{"compound": "film of MgBe2N2(10-11) on Cu2CdGeTe4(103)", "method": "r²SCAN+rVV10", "work of separation [J/m²]": 0.452, "shortest distance across [Å]": 1.98, "interface dipole [eV]": -0.719}